* V-Ir compound V3Ir (space group Fm-3m): DFT (r2SCAN) density 10.71 g/cm³, E_coh per atom 5.76 eV/atom, density of states at the Fermi level 0.69 per eV per atom
* silver magnesium ruthenium oxide (Ag3Mg2RuO6) (space group C2/m): DFT (r2SCAN) out-of-plane (⊥ ab) electron effective mass m* 1.8 m_0, me* along a 2.3 m_0, electron mass parallel to the b-axis 2.9 m_0
* HgF2·H2O (space group P21): an optimally tuned hybrid with spin-orbit coupling calculated band gap 5.5 eV
* strontium palladium fluoride (SrPdF6) (space group R-3), O(F) center, on 1 of 24 sublattice sites: hybrid DFT (HSE06) calculated gap between the highest occupied and lowest unoccupied levels 3.389 eV, net spin magnetization integrated over the cell 1 μ_B, largest local spin magnetic moment μ_spin 0.822 μ_B
* Ba5N2S2 (space group C2/m): r²SCAN+SOC ΔEf -1.3 eV/atom
* Ba5TaSb3O15 (space group P3m1): DFT (r2SCAN) CBM effective mass 0.44 m_0
* calcium scandium nickel silicide (CaScNi2Si4) (space group Amm2): DFT (r2SCAN) Re(ε) at 633 nm 6.7, optical dielectric constant (imaginary part, 633 nm) 15
* Hf2Ti2Cr3N7 (space group R3m), at 3 GPa: DFT (r2SCAN) (remark: doubtful) net magnetization 0.4 μB per atom
* LaMnO6RbW (space group P21): r²SCAN+U ΔE to next VB (same spin) 0.00 eV
* Cd2SeTe (space group R3m): DFT-PBEsol lowest optical-branch frequency at the BZ center (negative for an imaginary mode) 23.82 cm^-1
* copper beryllium chromium selenide (CuBeCr4Se8) (space group F-43m): hybrid DFT (HSE06) calculated band gap 0.0 eV
* gold gallium antimonide (Au14GaSb) (space group Amm2): DFT (r2SCAN) plasma energy 5.43 eV, Fermi-surface rms average of vF 8.50 ×10⁵ m/s, product of resistivity and mean free path 15.3 ×10⁻¹⁶ Ω m², plasma frequency along the direction where it is lowest 5.34 eV, maximum plasma frequency 5.51 eV, product of resistivity and electron mean free path along the most favourable axis 14.8 ×10⁻¹⁶ Ω m²
* CaxSr1−xO (x = 0.892) (space group Fm-3m), randomly substituted solid solution: hybrid DFT (HSE06) calculated fundamental gap including spin–orbit effects 5.22 eV, calculated minimum vertical gap between the valence and conduction bands 5.58 eV, calculated bowing parameter b of the energy gap 0.25 eV
* Mg2N4SiSn (space group I-42m): DFT (r2SCAN) calculated band gap 1.8 eV
* calcium indium gallium oxide (Ca2InGaO5) (space group Cmc21): hybrid DFT (HSE06) optical dielectric constant 3.54, refractive index 1.88, birefringence 0.042, R (below Eg) 0.093, electronic contribution to the polarizability 12.7 Å³ per formula unit
* bismuth copper vanadium oxide (Bi4Cu3V2O14) (space group P-1): r²SCAN+U net magnetization 0.0 μB per atom
* La3In4 (space group Cmcm): DFT (r2SCAN) CIELAB lightness 78, CIELAB red-green coordinate a* 0.00, CIELAB b* (+ yellow, − blue) 5, CIELAB chroma 5
* yttrium nickel silicide (Y2Ni3Si2) (space group C2/m): DFT (r2SCAN) stiffness coefficient c11 202 GPa, stiffness coefficient c12 90.4 GPa, stiffness coefficient c13 41.6 GPa, stiffness coefficient c22 189 GPa, stiffness coefficient c23 94.3 GPa, stiffness coefficient c33 228 GPa
* Cs-In-Bi compound Cs2InBi2 (space group C2/m): r²SCAN+rVV10 electron occupation of the 5p subshell per cesium atom 5.9, band center ε_5p − EF of occupied Cs states -9.80 eV, electron occupation of the 5s subshell per indium atom 1.3, band center ε_5s − EF of occupied In states -5.41 eV, electron occupation of the 5p subshell per indium atom 1.9, electron occupation of the 6s subshell per bismuth atom 1.7
* 4H-SiC (space group P63mc), B on Si's site next to Sc on Si's site: DFT (r2SCAN) (0/-1) level relative to the valence band maximum 0.27 eV, (-1/-2) level relative to the valence band maximum 1.16 eV
* Ag2Mn2AlS6 (space group C2/m): DFT (r2SCAN) vibrational contribution to the free energy at 50 K 36 meV/atom, vibrational contribution to the free energy at 100 K 32 meV/atom, vibrational contribution to the free energy at 200 K 14 meV/atom, vibrational contribution to the free energy at 298 K -15 meV/atom, vibrational contribution to the free energy at 600 K -143 meV/atom, vibrational contribution to the free energy at 1000 K -373 meV/atom
* FeNi9Ge2 (space group P4/mmm): DFT (r2SCAN) maximum ρλ over the transport axes 35.3 ×10⁻¹⁶ Ω m², degree of transport spin polarisation 65 %
* Ga2InP2Sb (space group Imm2), -2.25% uniaxial strain parallel to [010]: DFT (r2SCAN) E(ε) − E(0) 4.312 meV/atom, uniaxial tensile stress (negative in compression) -2.517 GPa
* barium manganese cobalt arsenide (BaMn2Co4As4) (space group I4/mmm): DFT (r2SCAN) net magnetization 0.0 μB per atom
* lithium nickel oxide (LiNi2O4) (space group Imma): r²SCAN+U net magnetization 0.1 μB per atom
* YScTe2 (space group R-3m): r²SCAN+rVV10 Im ε_inter at ħω = 0.5 eV 16, Im ε_inter at ħω = 0.75 eV 5.9, Im ε_inter at ħω = 1 eV 4.8, Im ε_inter at ħω = 1.25 eV 4.2, Im ε_inter at ħω = 1.5 eV 3.9, Im ε_inter at ħω = 2 eV 2.5
* As3Ga6P2Sb (space group P-4m2), +2% biaxial strain parallel to (001): DFT-PBEsol lowest optical-branch frequency at the BZ center (negative for an imaginary mode) 47.24 cm^-1
* Mg-Zr-Ag compound Mg2ZrAg (space group I4/mmm): PET-OMat-S (machine-learned potential) elastic stiffness coefficient c44 43.01 GPa, Poisson's ratio from the Hill-averaged bulk and shear moduli 0.324, polycrystalline longitudinal sound velocity 4.551 km s⁻¹, aggregate shear-wave velocity VS 2.324 km s⁻¹, θD from the mean sound velocity 282.9 K
* CaFeSi3 (space group I4mm): DFT (r2SCAN) absorption cross section per particle volume (C_abs/V) for a small sphere immersed in water, 400 to 700 nm 17 μm²/μm³, absorption cross section per particle volume (C_abs/V) for a small sphere immersed in water, 700 to 1350 nm 5.0 μm²/μm³
* thallium manganese plutonium sulfide (TlMnPuS3) (space group P21/m): r²SCAN+rVV10 calculated band gap 0.6 eV
* α-ClCs (space group Pm-3m): PBE0 a-axis lattice constant 4.169 Å [measured: a = 4.121 Å (ClCs type, 298 K, X-ray diffraction)]
* B2CLaPd2 (space group I4/mmm): DFT (r2SCAN) mean atoms-in-molecules (AIM) basin volume for La 19.5 Å³, mean atoms-in-molecules (AIM) basin volume for Pd 16.8 Å³, mean atoms-in-molecules (AIM) basin volume for B 6.1 Å³, mean atoms-in-molecules (AIM) basin volume for C 15.5 Å³